| compound | space group | method | result | experiment |
|---|---|---|---|---|
| monoclinic CaMg5S6 | C2/m | r2SCAN | thermal expansion contribution to the band gap temperature coefficient at 300 K -0.17 meV/K; implicit (lattice dilation) part of the zero-point bandgap correction -27 meV; band gap shift at 300 K due to zero-point and thermal lattice expansion -59 meV | - |
| chalcopyrite zinc silicon phosphide | I-42d | r2SCAN | temperature coefficient of the band gap at 300 K -0.29 meV/K; zero-point motion correction to the bandgap -63 meV; total bandgap shift (zero-point + thermal) at 300 K -120 meV; change in band gap from 0 to 300 K -57 meV; average high-frequency dielectric constant ε_∞ 9.50 | electronic permittivity 9.4 (in the basal plane) |
| cubic PtIn6Ga2O8 | Fm-3m | r2SCAN | temperature coefficient of the band gap at 300 K -0.70 meV/K; zero-point motion correction to the bandgap -323 meV; total bandgap shift (zero-point + thermal) at 300 K -469 meV; change in band gap from 0 to 300 K -146 meV; average high-frequency dielectric constant ε_∞ 6.60 | - |
| hexagonal zinc telluride | P63mc | r2SCAN | fixed-lattice el-ph contribution to dE_g/dT at 300 K -0.33 meV/K; electron-phonon zero-point renormalization of the band gap (fixed lattice) -36 meV; constant-volume vibrational band-gap renormalisation at 300 K -117 meV | - |